Simulation summary

r2SCAN gives Zr2ZnN in R-3m a states at the Fermi level per eV per atom of its element (Zr 4d) of 0.63, a states at the Fermi level per eV per atom of its element (Zn 3d) of 0.012 and a states at the Fermi level per eV per atom of its element (N 2p) of 0.11.
r2SCAN predicts that HfNbSn in P4/nmm has a states at the Fermi level per eV per atom of its element (Hf 5d) of 0.54, a states at the Fermi level per eV per atom of its element (Nb 4d) of 0.61, a states at the Fermi level per eV per atom of its element (Sn 5s) of 0.005 and a states at the Fermi level per eV per atom of its element (Sn 5p) of 0.083.
r2SCAN predicts that Sr8Cu8O17 in C2/m has a states at the Fermi level per eV per atom of its element (Sr 4d) of 0.009, a states at the Fermi level per eV per atom of its element (Cu 3d) of 0.38 and a states at the Fermi level per eV per atom of its element (O 2p) of 0.18.
r2SCAN predicts that Ce2Co4GeP3 in P-4m2 has a states at the Fermi level per eV per atom of its element (Ce 5d) of 0.34, a states at the Fermi level per eV per atom of its element (Ce 4f) of 0.83, a states at the Fermi level per eV per atom of its element (Co 3d) of 0.44, a states at the Fermi level per eV per atom of its element (Ge 4s) of 0.031, a states at the Fermi level per eV per atom of its element (Ge 4p) of 0.26 and a states at the Fermi level per eV per atom of its element (P 3p) of 0.16.
r2SCAN+rVV10 predicts that La4SiAs2 in I-42d has a states at the Fermi level per eV per atom of its element (La 5d) of 1.44, a states at the Fermi level per eV per atom of its element (La 4f) of 0.13, a states at the Fermi level per eV per atom of its element (Si 3p) of 0.22, a states at the Fermi level per eV per atom of its element (As 4s) of 0.010 and a states at the Fermi level per eV per atom of its element (As 4p) of 0.14.
r2SCAN gives Cs3Na2CuF9 in P-3m1 a states at the Fermi level per eV per atom of its element (Cu 3d) of 1.79 and a states at the Fermi level per eV per atom of its element (F 2p) of 0.88.
r2SCAN predicts that dizirconium silicide in I4/mcm has a states at the Fermi level per eV per atom of its element (Zr 4d) of 0.54 and a states at the Fermi level per eV per atom of its element (Si 3p) of 0.093.
r2SCAN+rVV10 predicts that La6Ru2PdBr3 in C2/m has a states at the Fermi level per eV per atom of its element (La 5d) of 0.50, a states at the Fermi level per eV per atom of its element (La 4f) of 0.039, a states at the Fermi level per eV per atom of its element (Ru 4d) of 0.11, a states at the Fermi level per eV per atom of its element (Pd 4d) of 0.025 and a states at the Fermi level per eV per atom of its element (Br 4p) of 0.030.